We ran PBEsol+DMFT on MnGaAl (P42/mmc) and found that its calculated energy gap is 0.00 eV.
We ran r²SCAN+rVV10 on Cl8 H2 K1 Np1 (P1̄, No. 2) and found that its energy above the convex hull is 11 meV atom⁻¹, its cohesive energy is 3.29 eV atom⁻¹, its mass density is 3.05 g/cm³ and its SOC-corrected formation energy is -1.554 eV atom⁻¹.
We ran r2SCAN on As6 La4 Rh7 (Im3̄m, No. 229) and found that its optical absorption per unit volume of a small spherical particle in water between 400 and 700 nm is 16 μm²/μm³ and its optical absorption per unit volume of a small spherical particle in water between 700 and 1350 nm is 5.8 μm²/μm³.
We ran BEEF-vdW on Ag1 Ga2 Zr1 (P4/mmm, No. 123) (remark: without LO-TO splitting) and found that its highest Γ-point phonon frequency is 211 cm⁻¹.
We ran r²SCAN + spin-orbit coupling on Fe1 La1 Pd1 Si2 (I4̄m2, No. 119) and found that its magnetocrystalline anisotropy constant is 0.38 MJ/m³ and its magnetic anisotropy energy (MAE) is 0.21 meV per magnetic atom.
When vuagnatite (CaAlSiO₄(OH)) is calculated with r2SCAN, the pressure coefficient of the band gap dE_g/dP is 71.3 meV/GPa, the calculated volume deformation potential of the band gap aV is -10.3 eV, the calculated volume deformation potential of the minimum direct band gap is -10.7 eV and the bulk modulus B is 144 GPa.
When Hg1 Mg1 P4 Si2 (I4̄, No. 82) is calculated with PBEsol (remark: without LO-TO splitting), the highest Γ-point phonon frequency is 477 cm⁻¹.
We ran SevenNet-l3i5 (machine-learned potential) on neutral interstitial O in C3 O1 Sc8 Se3 (R3̄m, No. 166) (30-atom cell, from the pure elements) and found that its formation enthalpy is -5.26 eV.
When B2 F8 V1 (C2/m, No. 12) is calculated with r²SCAN+U+rVV10, the pressure coefficient of the band gap dE_g/dP is -20.3 meV/GPa, the calculated volume deformation potential of the band gap aV is 0.31 eV, the calculated volume deformation potential of the minimum direct band gap is 0.24 eV, the relative change in magnetic moment per unit volumetric strain, (dM/M)/(dV/V) is 0.01 and the bulk modulus B is 15.5 GPa.
We ran HSE06 on a defect pair of Li in an interstitial position and a Zr dopant on a Hf site in monoclinic hafnia (remark: some electrons of Zr_Hf–Li_i(0) may be the host's own) and found that its (0/1+) donor level above the valence band is 5.15 eV and its (0/1+) donor level below the conduction band is 0.54 eV.
We ran r²SCAN+U+rVV10 and HSE06 on Br9 Cs3 Ti2 (Cmc2₁, No. 36) and found that its highest LO frequency of the IR-active modes is 300 cm⁻¹.
We ran r²SCAN+rVV10 with HSE06 band edges on a N dopant on an As site in As1 Sr1 (P6̄2m, No. 189) (site 2e at 0 0 0.3, in the growth that favours it most) (remark: further charges may be stable) and found that its formation energy in the 0 charge state with the Fermi level at the valence band maximum is 2.41 eV, its formation energy in the -1 charge state with the Fermi level at the valence band maximum is 3.62 eV and its formation energy in the -2 charge state with the Fermi level at the valence band maximum is 4.57 eV.
We ran HSE06 on Ge1 Sc4 Te4 (C2/m, No. 12) and found that its calculated energy gap is 0.00 eV.
When Ba4 Bi3 Mg1 O12 (Im3̄m, No. 229) is calculated with r2SCAN (remark: metallic, and in good metals electrons carry most of the heat), the Pugh's ductility index (B/G) is 1.58, the longitudinal wave velocity is 5.38 km s⁻¹, the transverse sound velocity is 3.15 km s⁻¹, the average acoustic velocity is 3.50 km s⁻¹, the Debye temperature (ΘD) is 419 K and the glass limit of κ_lat is 1.1 W/m·K.
We ran r2SCAN on In5 Zn1 Zr2 (Pbam, No. 55) and found that its Zr 4d electron count per atom (filled states) is 3.4, its centroid of the occupied Zr 4d PDOS (EF = 0) is -2.33 eV, its Zn 3d electron count per atom (filled states) is 10, its centroid of the occupied Zn 3d PDOS (EF = 0) is -7.90 eV, its In 5s electron count per atom (filled states) is 1.1 and its centroid of the occupied In 5s PDOS (EF = 0) is -6.36 eV.
When Al2 Ni2 Y1 (P4/nmm, No. 129) is calculated with r2SCAN, the shear modulus G is 27.8 GPa, the tensile modulus is 77.2 GPa, the Poisson ratio (ν) is 0.39, the mass density is 5.32 g/cm³, the bulk modulus B is 115 GPa and the AU is 0.62.